Simulation summary

Compound & Symmetry & Method & net magnetization [μB/atom] \\
\hline
RbLi2LaF6 & P4/mmm & DFT-r2SCAN & 0.00 \\
LiBaSb & P6$_{3}$/mmc & DFT-r2SCAN & 0.00 \\
AuBe & Pm$\bar{3}$m & DFT-r2SCAN & 0.00 \\
CaV$_{3}$O$_{7}$ & Pnma & r2SCAN+U & 0.00 \\
CaMg$_{4}$O$_{5}$ & C2/m & DFT-HSE06 & 0.00 \\
CaBeGe & P4/nmm & DFT-r2SCAN & 0.00 \\
La$_{3}$Ir$_{2}$C$_{2}$Br$_{2}$ & Immm & r2SCAN+rVV10 & 0.00 \\
lithium cyanate & R3m & HSE06+D3 & 0.00 \\